DFT results

compound & space group & case & functional & remark & result \\
\hline
Al1 B2 Fe5 Ta2 & P4/mbm & - & r2SCAN & - & field gradient Vzz (Ta) 9.77 ×10²¹ V/m²; field gradient's asymmetry (Ta) 0.66; quadrupole coupling size (Ta) 749 MHz; highest NQR line (Ta) 153 MHz; field gradient Vzz (Al) 0.42 ×10²¹ V/m²; field gradient's asymmetry (Al) 0.00 \\
Au4 Pd1 Zn1 & C2/m & - & r2SCAN & metallic, and in good metals electrons carry most of the heat & bulk over shear modulus 5.22; longitudinal sound speed 3.48 km/s; transverse sound speed 1.36 km/s; mean sound speed 1.54 km/s; Debye temperature 180 K; minimum lattice thermal conductivity 0.53 W/(m K) \\
nickel(111) deposited on matlockite-structured lanthanum oxychloride (001) & - & - & r2SCAN+rVV10 with HSE06 band edges & - & electron barrier 1.77 eV \\
Lu1 Rh1 Zn4 & F-43m & - & r2SCAN & - & volume 14.9 Å³ per atom \\
KCuVCl5 & C2/c & - & r2SCAN+U & - & magnetic moment 0.25 μB per atom \\
Y5Ru2Bi & I4/mcm & (001) surface & r2SCAN+rVV10 & - & work function 3.77 eV \\
Al2 Ca4 O11 Si2 & C2 & point defect B(Si) & r2SCAN with HSE06 band edges & - & emission width at 300 K (electron capture at charge 0) 0.68 eV \\
B4 Ba2 Ir5 & Fmmm & - & r2SCAN & - & shear modulus 99.5 GPa; Young's modulus 252 GPa; Poisson ratio 0.27; density 12.7 g/cm³; hydrostatic bulk modulus 177 GPa; universal anisotropy index 0.22 \\